ThSe3 (thorium triselenide) (P21/m)
functional: r2SCAN + spin-orbit coupling
remark: The undoped crystal's own electrons and holes change the coefficient by 10 μV/K or more up to 10¹⁸ per cm³ at 900 K, and the second set's often at heavier doping and lower temperature too. Those values hang on the gap, and on giving electrons and holes the same relaxation time. r2SCAN usually makes a gap too narrow. HSE06 gives these bands a gap of 2.04 eV
conductivity-to-relaxation-time ratio (undoped, most conductive direction, 900 K): 0.0094 ×10¹⁸ per Ω m s
second-largest eigenvalue of the σ/τ tensor at zero doping and 900 K: 0.00078 ×10¹⁸ per Ω m s
smallest principal value of intrinsic σ/τ at 900 K: 0.00017 ×10¹⁸ per Ω m s

MgSb4Te7 (P-3m1)
functional: r2SCAN + spin-orbit coupling
remark: The undoped crystal's own electrons and holes change the coefficient by 10 μV/K or more up to 10¹⁸ per cm³ at 300 K, up to 10¹⁹ at 600 K and up to 10²⁰ at 900 K, and the second set's often at heavier doping and lower temperature too. Those values, of which some even have their sign reversed, hang on the gap, and on giving electrons and holes the same relaxation time. r2SCAN can close a real gap. HSE06 gives these bands a gap of 0.12 eV
intrinsic electrical conductivity in the a direction divided by the relaxation time at 300 K: 0.44 ×10¹⁸ per Ω m s
intrinsic electrical conductivity in the a direction divided by the relaxation time at 600 K: 1.3 ×10¹⁸ per Ω m s
intrinsic electrical conductivity in the a direction divided by the relaxation time at 900 K: 2.5 ×10¹⁸ per Ω m s

Cu2CdSiSe4 (I-42m)
functional: r2SCAN + spin-orbit coupling
remark: The undoped crystal's own electrons and holes change the coefficient by 10 μV/K or more up to 10¹⁹ per cm³ at 900 K, and the second set's often at heavier doping and lower temperature too. Those values hang on the gap, and on giving electrons and holes the same relaxation time. r2SCAN usually makes a gap too narrow. HSE06 gives these bands a gap of 1.45 eV
undoped conductivity σ divided by scattering time τ at 600 K: 0.0051 ×10¹⁸ per Ω m s
undoped conductivity σ divided by scattering time τ at 900 K: 0.10 ×10¹⁸ per Ω m s

BiSiSe3 (R-3)
functional: r2SCAN + spin-orbit coupling
remark: The undoped crystal's own electrons and holes change the coefficient by 10 μV/K or more up to 10¹⁸ per cm³ at 600 K and up to 10¹⁹ at 900 K, and the second set's often at heavier doping and lower temperature too. Those values hang on the gap, and on giving electrons and holes the same relaxation time. r2SCAN usually makes a gap too narrow. HSE06 gives these bands a gap of 0.72 eV
undoped conductivity σ divided by scattering time τ at 300 K: 3e-05 ×10¹⁸ per Ω m s
undoped conductivity σ divided by scattering time τ at 600 K: 0.015 ×10¹⁸ per Ω m s
undoped conductivity σ divided by scattering time τ at 900 K: 0.16 ×10¹⁸ per Ω m s

La2GeI2 (R-3m)
functional: HSE06 + spin-orbit coupling
intrinsic electrical conductivity in the a direction divided by the relaxation time at 300 K: 5.8e-05 ×10¹⁸ per Ω m s
intrinsic electrical conductivity in the a direction divided by the relaxation time at 600 K: 0.066 ×10¹⁸ per Ω m s
intrinsic electrical conductivity in the a direction divided by the relaxation time at 900 K: 0.89 ×10¹⁸ per Ω m s
c-axis electrical conductivity per relaxation time σ/τ of the undoped material at 300 K: 1.7e-06 ×10¹⁸ per Ω m s

chalcopyrite silver selenogallate
functional: HSE06 + spin-orbit coupling
undoped conductivity σ divided by scattering time τ at 900 K: 0.00072 ×10¹⁸ per Ω m s

Ba2BiSbS5 (Cmc21)
functional: HSE06 + spin-orbit coupling
intrinsic electrical conductivity in the a direction divided by the relaxation time at 300 K: 0.032 ×10¹⁸ per Ω m s
intrinsic electrical conductivity in the a direction divided by the relaxation time at 600 K: 0.62 ×10¹⁸ per Ω m s
intrinsic electrical conductivity in the a direction divided by the relaxation time at 900 K: 2.1 ×10¹⁸ per Ω m s
relaxation-time-normalized electrical conductivity of the undoped crystal parallel to the b axis at 300 K: 0.024 ×10¹⁸ per Ω m s
relaxation-time-normalized electrical conductivity of the undoped crystal parallel to the b axis at 600 K: 0.42 ×10¹⁸ per Ω m s
relaxation-time-normalized electrical conductivity of the undoped crystal parallel to the b axis at 900 K: 1.2 ×10¹⁸ per Ω m s

SrAg2GeSe2S2 (C2)
functional: r2SCAN + spin-orbit coupling
remark: The undoped crystal's own electrons and holes change the coefficient by 10 μV/K or more up to 10¹⁸ per cm³ at 900 K, and the second set's often at heavier doping and lower temperature too. Those values hang on the gap, and on giving electrons and holes the same relaxation time. r2SCAN usually makes a gap too narrow. HSE06 gives these bands a gap of 1.09 eV
undoped conductivity σ divided by scattering time τ at 300 K: 9e-06 ×10¹⁸ per Ω m s
undoped conductivity σ divided by scattering time τ at 600 K: 0.0088 ×10¹⁸ per Ω m s
undoped conductivity σ divided by scattering time τ at 900 K: 0.11 ×10¹⁸ per Ω m s

Li2PdO2 (Immm)
functional: r2SCAN + spin-orbit coupling
undoped conductivity σ divided by scattering time τ at 900 K: 0.0011 ×10¹⁸ per Ω m s

MgZnSi2As4 (I-4)
functional: r2SCAN + spin-orbit coupling
undoped conductivity σ divided by scattering time τ at 900 K: 0.00089 ×10¹⁸ per Ω m s

BiSbTe3 (P21/m)
functional: r2SCAN + spin-orbit coupling
remark: The undoped crystal's own electrons and holes change the coefficient by 10 μV/K or more up to 10¹⁸ per cm³ at 300 K, up to 10²⁰ at 600 K and up to 10²⁰ at 900 K, and the second set's often at heavier doping and lower temperature too. Those values, of which some even have their sign reversed, hang on the gap, and on giving electrons and holes the same relaxation time. r2SCAN usually makes a gap too narrow. HSE06 gives these bands a gap of 0.33 eV
undoped conductivity σ divided by scattering time τ at 300 K: 0.048 ×10¹⁸ per Ω m s
undoped conductivity σ divided by scattering time τ at 600 K: 1.2 ×10¹⁸ per Ω m s
undoped conductivity σ divided by scattering time τ at 900 K: 4.0 ×10¹⁸ per Ω m s

KTiPSe5 (C2/m)
functional: HSE06 + spin-orbit coupling
conductivity-to-relaxation-time ratio (undoped, most conductive direction, 900 K): 0.00080 ×10¹⁸ per Ω m s
second-largest eigenvalue of the σ/τ tensor at zero doping and 900 K: 0.00033 ×10¹⁸ per Ω m s
smallest principal value of intrinsic σ/τ at 900 K: 0.00012 ×10¹⁸ per Ω m s

Ag2PdF6 (P42/mnm)
functional: r2SCAN + spin-orbit coupling
remark: The undoped crystal's own electrons and holes change the coefficient by 10 μV/K or more up to 10¹⁸ per cm³ at 600 K and up to 10²⁰ at 900 K, and the second set's often at heavier doping and lower temperature too. Those values, of which some even have their sign reversed, hang on the gap, and on giving electrons and holes the same relaxation time. r2SCAN usually makes a gap too narrow; The holes are so heavy that they may hop rather than move in bands, which the calculation assumes
intrinsic electrical conductivity in the a direction divided by the relaxation time at 600 K: 0.0030 ×10¹⁸ per Ω m s
intrinsic electrical conductivity in the a direction divided by the relaxation time at 900 K: 0.099 ×10¹⁸ per Ω m s
c-axis electrical conductivity per relaxation time σ/τ of the undoped material at 600 K: 0.00015 ×10¹⁸ per Ω m s
c-axis electrical conductivity per relaxation time σ/τ of the undoped material at 900 K: 0.0055 ×10¹⁸ per Ω m s

CuSnSbSe3 (P21/m)
functional: HSE06 + spin-orbit coupling
smallest principal value of intrinsic σ/τ at 300 K: 6.1e-06 ×10¹⁸ per Ω m s
smallest principal value of intrinsic σ/τ at 600 K: 0.0098 ×10¹⁸ per Ω m s
smallest principal value of intrinsic σ/τ at 900 K: 0.14 ×10¹⁸ per Ω m s

Nd2Zn6Ge3 (P-62m)
functional: r2SCAN + spin-orbit coupling
remark: The undoped crystal's own electrons and holes change the coefficient by 10 μV/K or more up to 10²⁰ per cm³ at 300 K, up to 10²¹ at 600 K and up to 10²¹ at 900 K, and the second set's often at heavier doping and lower temperature too. Those values, of which some even have their sign reversed, hang on the overlap, and on giving electrons and holes the same relaxation time. r2SCAN can close a real gap
intrinsic electrical conductivity in the a direction divided by the relaxation time at 300 K: 56 ×10¹⁸ per Ω m s
intrinsic electrical conductivity in the a direction divided by the relaxation time at 600 K: 59 ×10¹⁸ per Ω m s
intrinsic electrical conductivity in the a direction divided by the relaxation time at 900 K: 64 ×10¹⁸ per Ω m s
c-axis electrical conductivity per relaxation time σ/τ of the undoped material at 300 K: 90 ×10¹⁸ per Ω m s
c-axis electrical conductivity per relaxation time σ/τ of the undoped material at 600 K: 96 ×10¹⁸ per Ω m s
c-axis electrical conductivity per relaxation time σ/τ of the undoped material at 900 K: 100 ×10¹⁸ per Ω m s

Ba2LaAg5Se6 (C2/m)
functional: r2SCAN + spin-orbit coupling
conductivity-to-relaxation-time ratio (undoped, most conductive direction, 900 K): 0.00094 ×10¹⁸ per Ω m s
second-largest eigenvalue of the σ/τ tensor at zero doping and 900 K: 0.00042 ×10¹⁸ per Ω m s
smallest principal value of intrinsic σ/τ at 900 K: 0.00011 ×10¹⁸ per Ω m s

InSnSbSe (R3m)
functional: HSE06 + spin-orbit coupling
undoped conductivity σ divided by scattering time τ at 300 K: 12 ×10¹⁸ per Ω m s
undoped conductivity σ divided by scattering time τ at 600 K: 14 ×10¹⁸ per Ω m s
undoped conductivity σ divided by scattering time τ at 900 K: 16 ×10¹⁸ per Ω m s

half-Heusler ScNiSb
functional: r2SCAN + spin-orbit coupling
remark: The undoped crystal's own electrons and holes change the coefficient by 10 μV/K or more up to 10¹⁹ per cm³ at 600 K and up to 10²⁰ at 900 K, and the second set's often at heavier doping and lower temperature too. Those values hang on the gap, and on giving electrons and holes the same relaxation time. HSE06 gives these bands a gap of 0.35 eV
undoped conductivity σ divided by scattering time τ at 300 K: 0.0083 ×10¹⁸ per Ω m s
undoped conductivity σ divided by scattering time τ at 600 K: 0.55 ×10¹⁸ per Ω m s
undoped conductivity σ divided by scattering time τ at 900 K: 2.9 ×10¹⁸ per Ω m s

La3WN5 (I4/mcm)
functional: r2SCAN + spin-orbit coupling
remark: The undoped crystal's own electrons and holes change the coefficient by 10 μV/K or more up to 10¹⁸ per cm³ at 900 K, and the second set's often at heavier doping and lower temperature too. Those values hang on the gap, and on giving electrons and holes the same relaxation time. r2SCAN usually makes a gap too narrow. HSE06 gives these bands a gap of 1.57 eV
intrinsic electrical conductivity in the a direction divided by the relaxation time at 600 K: 0.00082 ×10¹⁸ per Ω m s
intrinsic electrical conductivity in the a direction divided by the relaxation time at 900 K: 0.044 ×10¹⁸ per Ω m s
c-axis electrical conductivity per relaxation time σ/τ of the undoped material at 600 K: 0.00030 ×10¹⁸ per Ω m s
c-axis electrical conductivity per relaxation time σ/τ of the undoped material at 900 K: 0.016 ×10¹⁸ per Ω m s

PtSe4 (P21/c)
functional: r2SCAN + spin-orbit coupling
remark: The undoped crystal's own electrons and holes change the coefficient by 10 μV/K or more up to 10²¹ per cm³ at 300 K, up to 10²¹ at 600 K and up to 10²¹ at 900 K, and the second set's often at heavier doping and lower temperature too. Those values, of which some even have their sign reversed, hang on the overlap, and on giving electrons and holes the same relaxation time. r2SCAN can close a real gap. HSE06 gives these bands no gap
smallest principal value of intrinsic σ/τ at 300 K: 33 ×10¹⁸ per Ω m s
smallest principal value of intrinsic σ/τ at 600 K: 34 ×10¹⁸ per Ω m s
smallest principal value of intrinsic σ/τ at 900 K: 35 ×10¹⁸ per Ω m s

CuAu-type copper indium disulfide
functional: r2SCAN + spin-orbit coupling
remark: The undoped crystal's own electrons and holes change the coefficient by 10 μV/K or more up to 10¹⁹ per cm³ at 600 K and up to 10²⁰ at 900 K, and the second set's often at heavier doping and lower temperature too. Those values, of which some even have their sign reversed, hang on the gap, and on giving electrons and holes the same relaxation time. r2SCAN usually makes a gap too narrow. HSE06 gives these bands a gap of 1.12 eV
undoped conductivity σ divided by scattering time τ at 300 K: 0.0051 ×10¹⁸ per Ω m s
undoped conductivity σ divided by scattering time τ at 600 K: 0.26 ×10¹⁸ per Ω m s
undoped conductivity σ divided by scattering time τ at 900 K: 1.1 ×10¹⁸ per Ω m s

Zr2Be17 (R-3m)
functional: r2SCAN + spin-orbit coupling
remark: The undoped crystal's own electrons and holes change the coefficient by 10 μV/K or more up to 10²¹ per cm³ at 300 K, up to 10²¹ at 600 K and up to 10²¹ at 900 K, and the second set's often at heavier doping and lower temperature too. Those values hang on the overlap, and on giving electrons and holes the same relaxation time
intrinsic electrical conductivity in the a direction divided by the relaxation time at 300 K: 320 ×10¹⁸ per Ω m s
intrinsic electrical conductivity in the a direction divided by the relaxation time at 600 K: 320 ×10¹⁸ per Ω m s
intrinsic electrical conductivity in the a direction divided by the relaxation time at 900 K: 330 ×10¹⁸ per Ω m s
c-axis electrical conductivity per relaxation time σ/τ of the undoped material at 300 K: 340 ×10¹⁸ per Ω m s
c-axis electrical conductivity per relaxation time σ/τ of the undoped material at 600 K: 350 ×10¹⁸ per Ω m s
c-axis electrical conductivity per relaxation time σ/τ of the undoped material at 900 K: 350 ×10¹⁸ per Ω m s

BaLaAgTeS2 (Cmcm)
functional: HSE06 + spin-orbit coupling
intrinsic electrical conductivity in the a direction divided by the relaxation time at 900 K: 0.00020 ×10¹⁸ per Ω m s
relaxation-time-normalized electrical conductivity of the undoped crystal parallel to the b axis at 900 K: 1.7e-05 ×10¹⁸ per Ω m s
c-axis electrical conductivity per relaxation time σ/τ of the undoped material at 900 K: 6.2e-05 ×10¹⁸ per Ω m s

ordered In0.5Al0.5Sb (P-4m2)
functional: HSE06 + spin-orbit coupling
intrinsic electrical conductivity in the a direction divided by the relaxation time at 600 K: 0.00014 ×10¹⁸ per Ω m s
intrinsic electrical conductivity in the a direction divided by the relaxation time at 900 K: 0.0089 ×10¹⁸ per Ω m s
c-axis electrical conductivity per relaxation time σ/τ of the undoped material at 600 K: 0.00012 ×10¹⁸ per Ω m s
c-axis electrical conductivity per relaxation time σ/τ of the undoped material at 900 K: 0.0077 ×10¹⁸ per Ω m s